{"compound": "BiSb(BO3)2", "space_group": "Pc, No. 7", "method": "r2SCAN with spin-orbit coupling", "r²SCAN conduction-band-edge Rashba constant [eV Å]": 0.83, "fraction of the CBM spin texture along a single axis (r2SCAN) [%]": 100, "r2SCAN overall share of conduction-band-edge spins along a single axis [%]": 97, "valley splitting at the valence band maximum (r2SCAN) [meV]": 0.000}
{"compound": "CaBi2SeS3", "space_group": "R3m, No. 160", "method": "r2SCAN with spin-orbit coupling", "r²SCAN conduction-band-edge Rashba constant [eV Å]": 0.92, "fraction of the CBM spin texture along a single axis (r2SCAN) [%]": 50, "r2SCAN overall share of conduction-band-edge spins along a single axis [%]": 50, "valley splitting at the valence band maximum (r2SCAN) [meV]": 0.000}